- C₁₀H₆Cl₃NO₂S [P1̄, #2]: r²SCAN+rVV10 field gradient Vzz (N) -9.01 ×10²¹ V/m², field gradient's asymmetry (N) 0.03, quadrupole coupling size (N) 4.45 MHz, highest NQR line (N) 3.37 MHz, field gradient Vzz (S) 19.7 ×10²¹ V/m², field gradient's asymmetry (S) 0.39
- Mn₂Pd₅Zn [Pbam, #55]: r²SCAN field gradient Vzz (Mn) -0.76 ×10²¹ V/m², field gradient's asymmetry (Mn) 0.56, quadrupole coupling size (Mn) 6.04 MHz, highest NQR line (Mn) 1.72 MHz, field gradient Vzz (Zn) 2.17 ×10²¹ V/m², field gradient's asymmetry (Zn) 0.28